Calculated properties

compound, symmetry, experiment, method, entropy of lattice vibrations at 50 K [J/(mol K)], entropy of lattice vibrations at 100 K [J/(mol K)], entropy of lattice vibrations at 200 K [J/(mol K)], entropy of lattice vibrations at 298 K [J/(mol K)], entropy of lattice vibrations at 600 K [J/(mol K)], entropy of lattice vibrations at 1000 K [J/(mol K)]
MgWO4 (magnesium wolframate), C2/c, "MgWO4 (monoclinic, P2/c): standard entropy = 101.2 J/(mol K) (298 K)", r²SCAN+rVV10, 7.2, 26.4, 69.6, 107.4, 193.8, 265.2
BaSrAgSb, F-43m, -, r²SCAN+rVV10, 47.2, 102.4, 167.2, 206.4, 275.6, 326.4
Ga2S3, I41md, Ga2S3 (Cc): standard entropy = 139.75 J/(mol K) (298 K), r²SCAN+rVV10, 17.5, 48.5, 103.5, 145.0, 226.5, 289.0
C5H4CuN3O, Pnma, -, r²SCAN+rVV10, 25, 67, 137, 192, 329, 463
AlPTe4, P-42c, -, r²SCAN+rVV10, 55.2, 113.4, 193.2, 247.2, 348.0, 423.6
tetragonal zirconium oxide sulfide (ZrOS), -, -, r2SCAN, 2.1, 11.7, 37.2, 59.4, 106.2, 143.1
Mn2Fe21B6, Fm-3m, -, r2SCAN, 32, 157, 444, 670, 1128, 1488
Na3Mn2SbO6, C2/m, -, r²SCAN+U, 11, 54, 158, 247, 434, 582
MnRhAs, P-62m, -, r2SCAN, 10.5, 35.4, 76.5, 104.1, 154.8, 192.6
SrEr2O4, Pnma, -, r2SCAN, 12.6, 46.2, 112.7, 166.6, 277.2, 364.0
CeSe2S, P2_1/m, -, r²SCAN+rVV10, 23.2, 59.6, 114.8, 151.6, 219.2, 269.6
ZnBeS2, Pna2_1, -, r2SCAN, 5.6, 22.0, 58.0, 87.6, 150.0, 199.2
La2SnS5, Pbam, -, r2SCAN, 25.6, 84.0, 185.6, 257.6, 391.2, 492.0
Y3BiO7, Cmcm, -, r2SCAN, 15, 59, 156, 236, 407, 541
ruarsite (RuAsS), P2_1/c, -, r2SCAN, 2.4, 14.1, 44.4, 68.7, 117.0, 154.5
ZnO (zinc monoxide), R3m, "ZnO (P63mc): standard entropy = 10.4 cal/(mol K) (298 K, heat capacity integration)", r2SCAN, 3.6, 12.4, 29.6, 44.2, 74.8, 99.4
Zn2PtO4, P4_322, -, r2SCAN, 8.4, 33.6, 88.2, 136.5, 241.5, 326.2
Fe10O11, P-1, -, r²SCAN+U, 17, 92, 279, 437, 766, 1027
AgZnPS4, I-4, -, r2SCAN, 32.2, 79.1, 156.8, 214.2, 326.9, 414.4
Y2WO6 (yttrium oxytungstate), P2_12_12_1, Y2WO6 (P2/c): standard entropy = 155 J/(mol K), r2SCAN, 11.7, 45.0, 116.1, 178.2, 312.3, 421.2
Mg2FePtO6, R3, -, r²SCAN+U, 6, 31, 101, 168, 317, 439
CuPtTeO6, C2/c, -, r2SCAN, 10.8, 38.7, 102.6, 160.2, 290.7, 399.6
C2H3KN8O2, P-1, -, r²SCAN+rVV10, 22, 69, 149, 213, 376, 536
Tl2SnAs2S6, P-3, -, r²SCAN+rVV10, 88, 185, 327, 425, 608, 747